LiDyS2 [R-3m] | r2SCAN | mean phonon frequency (Li): 191 cm-1 | mean phonon frequency (Dy): 109 cm-1 | mean phonon frequency (S): 229 cm-1
SrCaGaGeN [P21/m] | r2SCAN | mean phonon frequency: 204 cm-1 | Debye temperature of the mean phonon frequency: 391 K | widest phonon gap: 263 cm-1 | zero point energy: 37.9 meV/atom | isochoric specific heat at 298 K: 0.397 J/(g K)